First-principles data

[r²SCAN+U and HSE06] NbVO4 (space group P2/c): highest polar LO phonon frequency = 847 1/cm
[r²SCAN+U and HSE06] Ag2FeInO4 (space group P-3m1): highest polar LO phonon frequency = 666 1/cm